Calculated properties

SbSi [C2/m], 121Sb Mössbauer effect
functional: r²SCAN+rVV10
mean isomer shift δ with respect to InSb: -1.40 mm/s

FeSb2O3Br2 [P-1], 121Sb Mössbauer spectrum
functional: r²SCAN+rVV10
mean isomer shift δ with respect to InSb: -4.77 mm/s